Calculated properties

| Crystal | Symmetry | Functional | Remark | H2O dissociated-state energy with the fragments next to each other (r2SCAN meta-GGA) [eV] |
|---|---|---|---|---|
| Cu7Si2(10-10) surface | P-3m1, no. 164 | r2SCAN meta-GGA | on the Cu2Si side of (10−10), next to Si | -1.16 |